Simulation summary

CaIrO3-type Al2O3 (Cmcm); r2SCAN+rVV10; magnetic moment: 0.00 μB per formula unit
Mg₃Co₄Ga (P4/mmm, tetragonal); PBEsol (remark: another spin order may be lower); total magnetic moment per formula unit: 1.52 μB
Sc₁₂Ni₆Bi (Im3̄, cubic); r2SCAN; net moment per formula unit: 0.00 μB
Cu₂MgIn₂S₅ (Cm, monoclinic); HSE06; magnetic moment: 0.00 μB per formula unit